According to r2SCAN with HSE06's shift, SiN:H glass (42 at.% Si, 31 at.% N and 27 at.% H, mass density 2.491 g cm⁻³) (remark: a learned potential made the glass; this method failed a lab check: refractive index) has a n (λ = 633 nm) of 2.451.

According to r2SCAN+rVV10 with HSE06 band edges, P-3m1 HfSe2(0001) on R-3m Al4C3(0001), fit 2 has a VBO (film − the substrate) of -0.285 eV and a CBO (film − the substrate) of -1.43 eV.

According to r2SCAN+rVV10, the (100) surface plane of Ga₄InAs₂Sb₃ (I4̄m2, #119) (6.4 Å thick film) has a surface energy per unit area of 0.70 J/m².

At the r²SCAN level, Pd₄Fe₃ (C2/m, #12) shows a N(E_F) of 0.53 per eV per atom.

At the r²SCAN level, GaInTi₄C₂ (P6̄m2, #187) shows an unsigned quadrupole coupling constant (QCC) of Ga of 66.6 MHz, a highest Ga NQR frequency of 33.3 MHz, a C-site V_zz of 0.24 ×10²¹ V/m² and a carbon electric field gradient (EFG) asymmetry parameter of 0.00.

According to r²SCAN, SnPb₃MgSe₅ (R3m, #160) (in the MgPb₃SnS₅ lattice) has a lowest zone-center optical phonon frequency (negative if imaginary) of 41.86 cm^-1.

According to LDA, Ga₂Mg (R3̄m, #166) has a lowest zone-center optical phonon frequency (negative if imaginary) of 139.4 cm^-1.

At the r2SCAN+rVV10 level, La6SbAs3P2 (C2/m) shows a K_0 of 70 GPa.

According to r²SCAN, the (100) surface plane of Al₄Ni₂Co₃Ru₃ (P2/m, #10) (18.2 Å thick film) has a total magnetic moment per atom of 0.40 Bohr magnetons per atom.

According to r²SCAN, In₂Au₄Mg₂Ba₃ (P3̄m1, #164) has a plasma frequency ω_p of 3.55 eV, an rms band velocity at the Fermi level of 4.87 ×10⁵ m/s, a product of resistivity and mean free path of 21.7 ×10⁻¹⁶ Ω m², a minimum plasma frequency of 2.83 eV, an ω_p,max of 3.86 eV and a ρ_0λ along the best axis of 19.3 ×10⁻¹⁶ Ω m².

According to r²SCAN, Al₃HgLiSi₃O₁₂ (P3̄, #147) has a G of 21 GPa and an E-modulus of 59 GPa.

According to HSE, the (110) surface plane of GaInCu₂Te₂Se₂ (C2, #5) (top layer Cu, then Se, from the bulk band edges) has a conduction band minimum below the vacuum level of 4.36 eV.